Co5Hf (P6/mmm) was studied in r²SCAN, where its modulus of the Hf atomic spin moment with SO coupling equals 0.35 Bohr magnetons and its net spin magnetic moment including spin–orbit interaction equals 7.52 μB per formula unit.

Within r²SCAN, IrScBiO6 (P-31c) is found to have a modulus of the Ir atomic spin moment with SO coupling of 0.93 Bohr magnetons and a modulus of the O atomic spin moment with SO coupling of 0.14 Bohr magnetons.

Within r2SCAN+U+rVV10, Mn2HgRb3Cl9 (P-3m1) is found to have a modulus of the Mn atomic spin moment with SO coupling of 4.44 Bohr magnetons.

Co5WSc2B2 (P4/mbm) was studied in r²SCAN, where its modulus of the Sc atomic spin moment with SO coupling equals 0.19 Bohr magnetons, its modulus of the W atomic spin moment with SO coupling equals 0.19 Bohr magnetons and its net spin magnetic moment including spin–orbit interaction equals 3.09 μB per formula unit.

Within r2SCAN+rVV10, VPd2Te6 (Pnnm) is found to have a modulus of the V atomic spin moment with SO coupling of 1.95 Bohr magnetons.

Bi5SnY8 (I-4) was studied in r2SCAN+rVV10, where its modulus of the Y atomic spin moment with SO coupling equals 0.31 Bohr magnetons and its net spin magnetic moment including spin–orbit interaction equals 5.06 μB per formula unit.

Na3CrNp2S6 (C2/m) was studied in r²SCAN, where its modulus of the Cr atomic spin moment with SO coupling equals 3.10 Bohr magnetons, its modulus of the Np atomic spin moment with SO coupling equals 3.42 Bohr magnetons and its net spin magnetic moment including spin–orbit interaction equals 10.75 μB per formula unit.

PaOI (C2/m) was studied in r2SCAN+rVV10, where its modulus of the Pa atomic spin moment with SO coupling equals 0.62 Bohr magnetons and its net spin magnetic moment including spin–orbit interaction equals 0.94 μB per formula unit.

Within r²SCAN, Pt2IrNi9 (P4/mmm) is found to have a modulus of the Ni atomic spin moment with SO coupling of 0.92 Bohr magnetons, a modulus of the Ir atomic spin moment with SO coupling of 0.84 Bohr magnetons, a modulus of the Pt atomic spin moment with SO coupling of 0.34 Bohr magnetons and a net spin magnetic moment including spin–orbit interaction of 9.29 μB per formula unit.

Li2La3CmSb2O12 (P1) was studied in r²SCAN, where its absolute local spin moment on curium including SOC equals 6.24 Bohr magnetons and its net spin magnetic moment including spin–orbit interaction equals 6.84 μB per formula unit.

PuCe3Rb4S8 (R-3m) was studied in r2SCAN+rVV10, where its modulus of the Ce atomic spin moment with SO coupling equals 0.98 Bohr magnetons, its modulus of the Pu atomic spin moment with SO coupling equals 4.57 Bohr magnetons and its net spin magnetic moment including spin–orbit interaction equals 7.82 μB per formula unit.

MoMnPt14 (P4/mmm) was studied in r²SCAN, where its modulus of the Mn atomic spin moment with SO coupling equals 4.07 Bohr magnetons.

La3AmZr4O14 (R-3m) was studied in r²SCAN, where its modulus of the Am atomic spin moment with SO coupling equals 5.20 Bohr magnetons and its net spin magnetic moment including spin–orbit interaction equals 5.84 μB per formula unit.

UMgTlBr6 (P-31c) was studied in r2SCAN+U, where its modulus of the U atomic spin moment with SO coupling equals 2.68 Bohr magnetons and its net spin magnetic moment including spin–orbit interaction equals 2.90 μB per formula unit.

PuTh9O20 (P-1) was studied in r2SCAN+U, where its modulus of the Pu atomic spin moment with SO coupling equals 3.51 Bohr magnetons and its net spin magnetic moment including spin–orbit interaction equals 3.85 μB per formula unit.

Fr2NaCuF6 (Fm-3m) was studied in r²SCAN, where its modulus of the Cu atomic spin moment with SO coupling equals 1.21 Bohr magnetons.

Within r²SCAN, AuVTi2C (P4/mmm) is found to have a modulus of the V atomic spin moment with SO coupling of 1.10 Bohr magnetons.

PdAuO2 (P63/mmc) was studied in r²SCAN, where its modulus of the Pd atomic spin moment with SO coupling equals 0.57 Bohr magnetons.

Within r2SCAN+rVV10, U2CrK2Se6 (C2/m) is found to have a modulus of the Cr atomic spin moment with SO coupling of 3.18 Bohr magnetons, a modulus of the U atomic spin moment with SO coupling of 2.14 Bohr magnetons and a net spin magnetic moment including spin–orbit interaction of 7.77 μB per formula unit.

Within r2SCAN+U, PuLiNa2Cl6 (R3) is found to have a modulus of the Pu atomic spin moment with SO coupling of 4.54 Bohr magnetons and a net spin magnetic moment including spin–orbit interaction of 4.85 μB per formula unit.

Within r²SCAN, Pt2Cm5O12 (C2/m) is found to have an absolute local spin moment on curium including SOC of 6.11 Bohr magnetons.

Within r²SCAN, MnTaGe (P-62m) is found to have a modulus of the Mn atomic spin moment with SO coupling of 2.95 Bohr magnetons and a net spin magnetic moment including spin–orbit interaction of 0.82 μB per formula unit.

Within r²SCAN, Sr2Cu2CmRuO9 (P3m1) is found to have a modulus of the Cu atomic spin moment with SO coupling of 0.72 Bohr magnetons, an absolute local spin moment on curium including SOC of 6.40 Bohr magnetons, a modulus of the Ru atomic spin moment with SO coupling of 1.47 Bohr magnetons and a net spin magnetic moment including spin–orbit interaction of 3.86 μB per formula unit.

Within r2SCAN+U, FeTlF3 (Cmmm) is found to have a modulus of the Fe atomic spin moment with SO coupling of 3.49 Bohr magnetons.